Calculated properties

SevenNet-0 (machine-learned potential) predicts that Al1 In1 P1 Sb1 [No. 156] (remark: without LO-TO splitting) has a top zone-centre optical mode of 399 cm⁻¹.
r2SCAN meta-GGA predicts that C1 Sn1 V2 [No. 166] has a R at λ = 450 nm of 50 %, a R at λ = 550 nm of 48 %, a R at λ = 633 nm of 52 % and a R at λ = 650 nm of 52 %.
r2SCAN+rVV10 predicts that amorphous Sb46Te54 (remark: a learned potential made the glass) has a mass per unit volume of 5.893 g/cm3, a Young's modulus E of 20.365 GPa, an average CN of 2.747, an average bond length of 2.906 Å and a ΔE_form of 0.017 eV/atom.
r2SCAN meta-GGA predicts that the (110) surface of NaCu3Ga2Nb2O12 [Pn-3] (remark: may be polar) has a surface energy σ of 1.17 J/m2.